Simulation summary

According to PBEsol, monoclinic Sr₃CaGe₄ (Cm) has a unit cell volume of 431.6 Å³ and a number of formula units Z of 2.
At the PBEsol level, tetragonal KCo₂As₂ (I4/mmm) shows a conventional cell volume (10 atoms) of 185.9 Å³.
According to BEEF-vdW, YCuAu2 (I4/mmm) has a unit cell volume (8 atoms) of 159.6 Å³.
At the r2SCAN level, monoclinic Ag₂Nb₂VO₇F₃ (P2₁) shows a unit cell volume of 369.6 Å³ and a number of formula units Z of 2.
At the r2SCAN level, Sr3CaMg6Ga2 (R3m) shows a conventional cell volume (hexagonal axes) of 1003 Å³ and a number of atoms in the cell of 36.
According to rVV10, monoclinic ordered NbSe₀.₂₅Te₁.₇₅ (Pm) has a volume of the unit cell of 332.0 Å³ and a number of atoms in the cell of 12.
According to r2SCAN, wurtzite CdS (P63mc) has a cell volume V of 101.9 Å³, a number of formula units Z of 2 and a volume per atom of 25.47 Å³.
At the PBEsol level, PbSnTe2 (R-3m) shows a volume of the unit cell (hexagonal axes, 24 atoms) of 774.7 Å³ and a volume per atom of 32.28 Å³.
At the HSE06 level, monoclinic Li₂TlAlSe₂S₂ (C2) shows a unit cell volume of 369.3 Å³ and a number of atoms in the cell of 16.
At the PBEsol level, rhombohedral KSn₂As₂ (R3̄m) shows a unit cell volume (hexagonal axes) of 418.1 Å³ and a number of atoms in the cell of 15.
At the AM05 level, tetragonal Sr₂HfZrS₂O₄ (I4/m) shows a cell volume V of 339.3 Å³ and a number of formula units Z of 2.
At the r2SCAN level, monoclinic KSbSe₂ (C2/c) shows a unit cell volume (Z = 4) of 536.6 Å³.
At the r2SCAN level, orthorhombic Sr₅PdCd₂ (Fmmm) shows a unit-cell volume of 2342 Å³ and a number of atoms in the cell of 64.
At the CHGNet 0.3.0 (machine-learned potential) level, calcium ferrite-type CaAl₂O₄ shows a unit cell volume of 271.1 Å³, a number of atoms in the cell of 28 and a volume per atom of 9.683 Å³.
According to PBEsol, hexagonal FeAl₂Si (P6₃/mmc) has a unit-cell volume of 105.0 Å³, a number of formula units Z of 2 and a volume per atom of 13.12 Å³.
According to MACE-MPA-0 (machine-learned potential), hexagonal GdHgTl (P6₃/mmc) has a conventional cell volume (6 atoms) of 157.4 Å³.
At the PBEsol level, trigonal Pb₂SnHf₃O₉ (P3̄m1) shows a volume of the conventional unit cell of 209.8 Å³ and a number of atoms in the cell of 15.
At the PET-MAD-S 1.6 (machine-learned potential) level, monoclinic TaGa (P2₁/m) shows a volume of the unit cell of 65.13 Å³ and a number of atoms in the cell of 4.
According to HSE06, tetragonal ordered Ga₀.₅Al₀.₅Sb (I4̄2d) has a volume of the unit cell (16 atoms) of 466.1 Å³ and a volume per atom of 29.13 Å³.
At the r2SCAN level, orthorhombic TaPt₃ (Pmmn) shows a cell volume V (Z = 2) of 124.7 Å³ and a volume per atom of 15.59 Å³.
According to PBEsol, monoclinic In₆GaAsP₂Sb₄ (Cm) has a unit cell volume of 836.7 Å³, a number of atoms in the cell of 28 and a volume per atom of 29.88 Å³.
At the PBEsol+D3(BJ) level, Li2S (P63/mmc) shows a volume of the conventional unit cell of 88.50 Å³ and a number of formula units Z of 2.
At the r2SCAN level, tetragonal ScZrCN (P4/mmm) shows a cell volume V of 49.20 Å³ and a number of atoms in the cell of 4.
According to MS0, trigonal SrTa₂O₆ (P3̄1m) has a conventional cell volume (Z = 1) of 130.9 Å³.
At the HSE06+D3(BJ) level, C2H3AuClN (P21/m) shows a unit cell volume of 227.5 Å³ and a number of formula units Z of 2.
At the optB86b-vdW level, YB12 (Fm-3m) shows a conventional cell volume (Z = 4) of 420.4 Å³.
According to PBEsol, hexagonal Sn₂CuIn (P6̄m2) has a volume of the conventional unit cell of 91.02 Å³ and a number of formula units Z of 1.
According to PBE+D3(BJ), trigonal ordered LiGaS₀.₅Se₁.₅ (P3m1) has a unit cell volume (8 atoms) of 155.7 Å³.
At the PET-OMat-S (machine-learned potential) level, orthorhombic ScZrIn (Cmcm) shows a volume of the unit cell (12 atoms) of 272.2 Å³.
At the r2SCAN level, monoclinic Ba₂(PO₄)Br (P2₁/c) shows a volume of the conventional unit cell (32 atoms) of 691.2 Å³.
According to PET-OMat-S (machine-learned potential), triclinic Ag₃Ga₂InSeS₅ (P1) has a volume of the conventional unit cell (Z = 2) of 568.7 Å³.
According to r²SCAN+rVV10, AuF4 (Fdd2) has a unit cell volume (Z = 8) of 533.6 Å³.